SrNi2(AsO4)2 in R-3
functional: r2SCAN+U
bulk modulus: 73 GPa

In2GeSe4 in C2/m, #12
functional: r2SCAN+rVV10
field gradient Vzz (In): -3.84 ×10²¹ V/m²
field gradient's asymmetry (In): 0.42
quadrupole coupling size (In): 71.6 MHz
highest NQR line (In): 11.8 MHz
field gradient Vzz (Ge): -1.42 ×10²¹ V/m²
field gradient's asymmetry (Ge): 0.72

vanadium gallium carbide V8GaC4 in C2/m, #12
functional: r2SCAN meta-GGA
states at the Fermi level: 0.69 per eV per atom

Ba2MgAg4Sn3 intermetallic in P-4m2, #115
functional: r2SCAN meta-GGA
colour CIELAB (L*): 76
colour CIELAB (a*): 3
colour CIELAB (b*): 8
colour CIELAB (C*): 8

lanthanum scandium sulfide LaSc3S6 in P21/m, #11
functional: r2SCAN meta-GGA
electronic permittivity: 7.59
ionic permittivity: 11.3
refractive index: 2.76
birefringence: 0.053
reflectance below the gap: 0.219
electronic polarisability: 34.8 Å³ per formula unit

hexagonal La2O3, Ge-H pair (Ge_La–H_i)
functional: r2SCAN meta-GGA
remark: the host may rearrange around Ge_La–H_i(0)
metastable transition level above valence band (+1/0): 1.78 eV
metastable transition level above valence band (0/-1): 3.92 eV

Sr3Ir4Zn2 intermetallic in C2/m, #12
functional: r2SCAN meta-GGA
field gradient Vzz (Zn): 10.6 ×10²¹ V/m²
field gradient's asymmetry (Zn): 0.51
quadrupole coupling size (Zn): 31.3 MHz
highest NQR line (Zn): 8.97 MHz

(110)-oriented Ta2CN surface in P4/mmm, #123
functional: r2SCAN meta-GGA
surface energy: 1.38 J/m²

NaLiCd2Cl6 in R3
functional: r2SCAN meta-GGA
quadrupole coupling size (Li): 0.010 MHz
highest NQR line (Li): 0.005 MHz

indium niobium oxide InNbO4 in C2/m, #12, Ni substitutional on Nb
functional: r2SCAN with HSE06 band edges
remark: further charges may be stable
zero phonon line (electron capture at charge -1): 2.89 eV
relaxation energy (electron capture at charge -1): 1.02 eV
mean phonon energy (electron capture at charge -1): 66 meV
lower bound on the Huang Rhys factor (electron capture at charge -1): 15.5
classical barrier to nonradiative capture (electron capture at charge -1): 0.85 eV
emission peak if radiative (electron capture at charge -1): 1.87 eV

cesium rubidium iodide CsRb3I8 in Cm, #8
functional: optPBE-vdW
remark: doubtful
hole mass (harmonic mean over directions): 0.359 m_e

Sc2Si4O11 in C2/c, #15
functional: HSEsol
calculated least direct gap: 7.02 eV
density: 3.34 g/cm³
energy above competing phases: 32 meV/atom